r2SCAN meta-GGA gives NbLa2KO6 [C2/m, #12] a number of electrons in occupied 3p states per K atom of 5.9, a barycentre of the filled part of the K 3p band referenced to the valence band edge E_v of -12.00 eV, a number of electrons in occupied 5d states per La atom of 1.1, a barycentre of the filled part of the La 5d band referenced to the valence band edge E_v of -2.02 eV, a number of electrons in occupied 4f states per La atom of 0.2 and a barycentre of the filled part of the La 4f band referenced to the valence band edge E_v of -0.98 eV.
r2SCAN meta-GGA predicts that CsBe2HP2O8 [P-1, #2] has a number of electrons in occupied 5p states per Cs atom of 5.9, a barycentre of the filled part of the Cs 5p band referenced to the valence band edge E_v of -5.64 eV, a number of electrons in occupied 1s states per H atom of 0.4, a barycentre of the filled part of the H 1s band referenced to the valence band edge E_v of -7.71 eV, a number of electrons in occupied 3p states per P atom of 1.1 and a barycentre of the filled part of the P 3p band referenced to the valence band edge E_v of -5.42 eV.
r2SCAN meta-GGA predicts that SnNi4Sr2Sb3 [P-4m2, #115] has a number of electrons in occupied 5s states per Sb atom of 1.7, an occupied Sb 5s band center relative to the Fermi level of -9.96 eV, a number of electrons in occupied 5p states per Sb atom of 3.9 and an occupied Sb 5p band center relative to the Fermi level of -3.47 eV.
r2SCAN meta-GGA predicts that Ba2Au2Al6Ge3 [I4mm] has a number of electrons in occupied 5p states per Ba atom of 5.9, an occupied Ba 5p band center relative to the Fermi level of -13.95 eV, a number of electrons in occupied 5d states per Au atom of 9.6, an occupied Au 5d band center relative to the Fermi level of -5.93 eV, a number of electrons in occupied 3p states per Al atom of 2.1 and an occupied Al 3p band center relative to the Fermi level of -4.18 eV.
r2SCAN meta-GGA predicts that AlTi3N [C2/m, #12] has a number of electrons in occupied 3d states per Ti atom of 2.8, an occupied Ti 3d band center relative to the Fermi level of -1.87 eV, a number of electrons in occupied 3p states per Al atom of 2.5, an occupied Al 3p band center relative to the Fermi level of -2.64 eV, a number of electrons in occupied 2p states per N atom of 4.1 and an occupied N 2p band center relative to the Fermi level of -5.39 eV.
r2SCAN meta-GGA predicts that Y8CO4N3 [R-3m, #166] has a number of electrons in occupied 2p states per N atom of 4.1 and an occupied N 2p band center relative to the Fermi level of -4.01 eV.
r2SCAN meta-GGA predicts that CaYbC2Br [P-1] has a number of electrons in occupied 5d states per Yb atom of 1.6, a number of electrons in occupied 4f states per Yb atom of 13.7, an occupied Yb 4f band center relative to the Fermi level of -0.61 eV, a number of electrons in occupied 2p states per C atom of 3.2, an occupied C 2p band center relative to the Fermi level of -4.94 eV and a number of electrons in occupied 4p states per Br atom of 5.5.
r2SCAN meta-GGA predicts that Hf5VSb2 [I4/mcm] has a number of electrons in occupied 5p states per Sb atom of 3.6 and an occupied Sb 5p band center relative to the Fermi level of -3.91 eV.
r2SCAN meta-GGA gives GaSc6As2 [P-62m, #189] a number of electrons in occupied 4s states per As atom of 1.6, an occupied As 4s band center relative to the Fermi level of -11.74 eV, a number of electrons in occupied 4p states per As atom of 4.1 and an occupied As 4p band center relative to the Fermi level of -3.79 eV.
r2SCAN+rVV10 gives C6H4BrNO2 [P21/c] a number of electrons in occupied 2p states per N atom of 3.6, a barycentre of the filled part of the N 2p band referenced to the valence band edge E_v of -4.16 eV, a number of electrons in occupied 4p states per Br atom of 5.0 and a barycentre of the filled part of the Br 4p band referenced to the valence band edge E_v of -1.80 eV.
r2SCAN+rVV10 gives C12H12CdCl2N2 [C2/c, #15] a number of electrons in occupied 2p states per N atom of 3.5, a barycentre of the filled part of the N 2p band referenced to the valence band edge E_v of -3.88 eV, a number of electrons in occupied 1s states per H atom of 0.7, a barycentre of the filled part of the H 1s band referenced to the valence band edge E_v of -5.15 eV, a number of electrons in occupied 4d states per Cd atom of 10 and a barycentre of the filled part of the Cd 4d band referenced to the valence band edge E_v of -6.27 eV.
r2SCAN+rVV10 gives PdRb2Br2Cl2 [Cmmm, #65] a number of electrons in occupied 3p states per Cl atom of 5.6 and a barycentre of the filled part of the Cl 3p band referenced to the valence band edge E_v of -2.41 eV.
r2SCAN meta-GGA predicts that ZnPd8Sr3 [R3m, #160] has a number of electrons in occupied 4d states per Pd atom of 9.5, an occupied Pd 4d band center relative to the Fermi level of -2.48 eV, a number of electrons in occupied 3d states per Zn atom of 10 and an occupied Zn 3d band center relative to the Fermi level of -7.05 eV.
r2SCAN+rVV10 predicts that C10H10CoF6O5 [P-1] has a number of electrons in occupied 3d states per Co atom of 7.2, a barycentre of the filled part of the Co 3d band referenced to the valence band edge E_v of -1.85 eV, a number of electrons in occupied 1s states per H atom of 0.6, a barycentre of the filled part of the H 1s band referenced to the valence band edge E_v of -6.32 eV, a number of electrons in occupied 2p states per C atom of 2.3 and a barycentre of the filled part of the C 2p band referenced to the valence band edge E_v of -6.25 eV.
r2SCAN+rVV10 gives C12H16N2O4Se [C2] a number of electrons in occupied 2p states per N atom of 4.0, a barycentre of the filled part of the N 2p band referenced to the valence band edge E_v of -6.75 eV, a number of electrons in occupied 4p states per Se atom of 1.4 and a barycentre of the filled part of the Se 4p band referenced to the valence band edge E_v of -4.84 eV.
r2SCAN+rVV10 gives Ni3La4Sb8 [P-4m2, #115] a number of electrons in occupied 5d states per La atom of 2.2, an occupied La 5d band center relative to the Fermi level of -2.50 eV, a number of electrons in occupied 4f states per La atom of 0.2, an occupied La 4f band center relative to the Fermi level of -1.60 eV, a number of electrons in occupied 3d states per Ni atom of 8.9 and an occupied Ni 3d band center relative to the Fermi level of -1.77 eV.
r2SCAN meta-GGA gives In3Cu7Y2 [P2/m, #10] a number of electrons in occupied 5p states per In atom of 2.7 and an occupied In 5p band center relative to the Fermi level of -3.06 eV.
r2SCAN meta-GGA predicts that FrNa3Li12Ge4O16 [I4/m] has a number of electrons in occupied 4s states per Ge atom of 0.5, a barycentre of the filled part of the Ge 4s band referenced to the valence band edge E_v of -5.96 eV, a number of electrons in occupied 4p states per Ge atom of 1.0, a barycentre of the filled part of the Ge 4p band referenced to the valence band edge E_v of -3.10 eV, a number of electrons in occupied 2p states per O atom of 5.2 and a barycentre of the filled part of the O 2p band referenced to the valence band edge E_v of -1.45 eV.
r2SCAN+rVV10 predicts that RbKZn2Br6 [C2/c] has a number of electrons in occupied 4p states per Br atom of 5.6 and a barycentre of the filled part of the Br 4p band referenced to the valence band edge E_v of -1.19 eV.
r2SCAN+rVV10 predicts that ZrHSeBr [R3m, #160] has a number of electrons in occupied 4d states per Zr atom of 2.8, a barycentre of the filled part of the Zr 4d band referenced to the valence band edge E_v of -3.29 eV, a number of electrons in occupied 1s states per H atom of 1.1, a barycentre of the filled part of the H 1s band referenced to the valence band edge E_v of -4.82 eV, a number of electrons in occupied 4p states per Se atom of 4.4 and a barycentre of the filled part of the Se 4p band referenced to the valence band edge E_v of -1.89 eV.
r2SCAN+rVV10 gives ZnFr2Se2 [Ibam, #72] a number of electrons in occupied 3d states per Zn atom of 10, a barycentre of the filled part of the Zn 3d band referenced to the valence band edge E_v of -5.89 eV, a number of electrons in occupied 4p states per Se atom of 5.3 and a barycentre of the filled part of the Se 4p band referenced to the valence band edge E_v of -1.18 eV.
r2SCAN+rVV10 predicts that Cs2AgCuBr4 [Fddd] has a number of electrons in occupied 4p states per Br atom of 5.6 and a barycentre of the filled part of the Br 4p band referenced to the valence band edge E_v of -3.01 eV.
r2SCAN meta-GGA predicts that TiBaGe3O9 [P-6c2, #188] has a number of electrons in occupied 5p states per Ba atom of 5.9, a barycentre of the filled part of the Ba 5p band referenced to the valence band edge E_v of -10.32 eV, a number of electrons in occupied 3d states per Ti atom of 1.9, a barycentre of the filled part of the Ti 3d band referenced to the valence band edge E_v of -2.95 eV, a number of electrons in occupied 4s states per Ge atom of 0.5 and a barycentre of the filled part of the Ge 4s band referenced to the valence band edge E_v of -7.15 eV.
r2SCAN meta-GGA predicts that La8Si5As [I-4, #82] has a number of electrons in occupied 4s states per As atom of 1.5, an occupied As 4s band center relative to the Fermi level of -10.57 eV, a number of electrons in occupied 4p states per As atom of 3.8 and an occupied As 4p band center relative to the Fermi level of -2.70 eV.
r2SCAN+U predicts that ScCoTlF6 [C2/m, #12] has a number of electrons in occupied 3d states per Sc atom of 1.0, a barycentre of the filled part of the Sc 3d band referenced to the valence band edge E_v of -4.86 eV, a number of electrons in occupied 2p states per F atom of 5.6 and a barycentre of the filled part of the F 2p band referenced to the valence band edge E_v of -4.12 eV.
r2SCAN+rVV10 gives ThInNaBr6 [P-31c, #163] a number of electrons in occupied 4p states per Br atom of 5.4 and a barycentre of the filled part of the Br 4p band referenced to the valence band edge E_v of -2.49 eV.
r2SCAN meta-GGA predicts that Pt3MgSi2 [C2/m, #12] has a number of electrons in occupied 5d states per Pt atom of 9.0, an occupied Pt 5d band center relative to the Fermi level of -4.34 eV, a number of electrons in occupied 3p states per Si atom of 3.0 and an occupied Si 3p band center relative to the Fermi level of -4.71 eV.
r2SCAN meta-GGA predicts that Zr2VNi4As4 [Pm] has a number of electrons in occupied 4s states per As atom of 1.6, an occupied As 4s band center relative to the Fermi level of -12.19 eV, a number of electrons in occupied 4p states per As atom of 3.8 and an occupied As 4p band center relative to the Fermi level of -4.42 eV.
r2SCAN meta-GGA gives Rh2Y3Ge3 [Cmcm, #63] a number of electrons in occupied 4d states per Y atom of 2.0, an occupied Y 4d band center relative to the Fermi level of -2.38 eV, a number of electrons in occupied 4d states per Rh atom of 8.4, an occupied Rh 4d band center relative to the Fermi level of -2.57 eV, a number of electrons in occupied 4s states per Ge atom of 1.3 and an occupied Ge 4s band center relative to the Fermi level of -8.88 eV.
r2SCAN+rVV10 gives C20H18Br2O4 [P-1, #2] a number of electrons in occupied 4p states per Br atom of 5.1 and a barycentre of the filled part of the Br 4p band referenced to the valence band edge E_v of -1.67 eV.
r2SCAN+rVV10 gives C18H16BrNO4 [P21, #4] a number of electrons in occupied 2p states per C atom of 2.7, a barycentre of the filled part of the C 2p band referenced to the valence band edge E_v of -4.83 eV, a number of electrons in occupied 1s states per H atom of 0.7, a barycentre of the filled part of the H 1s band referenced to the valence band edge E_v of -5.46 eV, a number of electrons in occupied 2p states per O atom of 4.5 and a barycentre of the filled part of the O 2p band referenced to the valence band edge E_v of -3.89 eV.
r2SCAN meta-GGA gives Ti2Ba3O7 [I4/mmm, #139] a number of electrons in occupied 5p states per Ba atom of 5.9, a barycentre of the filled part of the Ba 5p band referenced to the valence band edge E_v of -10.36 eV, a number of electrons in occupied 3d states per Ti atom of 2.0, a barycentre of the filled part of the Ti 3d band referenced to the valence band edge E_v of -2.76 eV, a number of electrons in occupied 2p states per O atom of 5.1 and a barycentre of the filled part of the O 2p band referenced to the valence band edge E_v of -1.77 eV.